Computed values

Mg4HgTe5 in R-3m, under 2 GPa pressure / DFT-LDA / calculated bandgap energy: 0.0 eV
La2Ir4AuAs3 in P-4m2, 193Ir Mössbauer spectrum / DFT (r2SCAN) / ⟨δ⟩ relative to Ir metal: -0.55 mm/s
Ca5Mg in Cmmm / DFT (r2SCAN) / luminous transmittance T_lum for a 10 nm thin film: 62 % / hyperbolic bandwidth: 0.00 eV / average imaginary part of the interband relative permittivity (800–2500 nm): 22
KBaHg6 in P-6m2 / DFT (r2SCAN) / mass density: 9.54 g/cm3 / E_compound − E_competing phases: 17 meV per atom / energy of cohesion: 1.08 eV/atom / density of states at the Fermi level: 0.51 per eV per atom